Simulation summary

- hexagonal KGe₃TaO₉ (space group P6̄c2, no. 188): r2SCAN average self-force constant of K 20 N/m, average self-force constant of Ge 603 N/m, average self-force constant of Ta 530 N/m, average self-force constant of O 285 N/m
- orthorhombic ZnFe₄ (space group Fmmm, no. 69): r2SCAN ρλ product along the least favorable axis 17.4 ×10⁻¹⁶ Ω m², transport spin polarisation 58 %
- ZrSnO4 (space group I-4m2): r2SCAN zirconium 4d occupation number per atom 1.7, Zr 4d-band center vs. VBM (occupied states) -2.65 eV, tin 5s occupation number per atom 0.6, Sn 5s-band center vs. VBM (occupied states) -5.84 eV, tin 5p occupation number per atom 0.9, Sn 5p-band center vs. VBM (occupied states) -3.31 eV
- rhombohedral GeBi₂S₄ (space group R3̄m, no. 166), ultrathin sheet, 2 layers: HLE17 surface IP 7.60 eV